DFT results

[DFT (r2SCAN)] Ga4Pt3MgLa2 (P-4m2, tetragonal): unit cell volume = 200.9 Å³, number of atoms in the cell = 10, volume per atom = 20.09 Å³
[HISS] MnTiTe8 (P422, tetragonal) (remark: doubtful: it relaxed to a cell whose proportions differ from the given one's by over 8%): unit-cell volume (10 atoms) = 304.2 Å³, volume per atom = 30.42 Å³
[DFT (r2SCAN)] Mo5Sb4 (I4/m): conventional cell volume (18 atoms) = 356.4 Å³
[hybrid DFT (HSE06)] AuK2I5 (C2/m, monoclinic): unit cell volume (16 atoms) = 716.4 Å³
[DFT (r2SCAN)] GaIn2PtZr4 (I4/mmm, tetragonal): unit cell volume (Z = 4) = 645.7 Å³
[DFT (PBE)] Sb2AlP2As (P3m1, trigonal): unit cell volume = 183.0 Å³, number of formula units Z = 1
[DFT (r2SCAN)] Ti5Pt2C4 (R-3m): volume of the unit cell (hexagonal axes) = 388.4 Å³, number of formula units Z = 3
[r²SCAN+rVV10] BiMoSbSe5 (P1): unit cell volume (80 atoms) = 2190 Å³, volume per atom = 27.37 Å³
[DFT (PBEsol)] MgCa2S3 (Immm): conventional cell volume = 248.9 Å³, number of atoms in the cell = 12
[MS-PBEl] orthorhombic cadmium diphosphide: unit cell volume (12 atoms) = 284.4 Å³, volume per atom = 23.70 Å³
[r²SCAN+rVV10] Ga2Li2C3 (P-3m1, trigonal): volume of the conventional unit cell (14 atoms) = 194.2 Å³
[PET-OMAD-S (machine-learned potential)] Ag4LaBa3 (R-3m, rhombohedral): unit cell volume (hexagonal axes, Z = 3) = 733.8 Å³, volume per atom = 30.58 Å³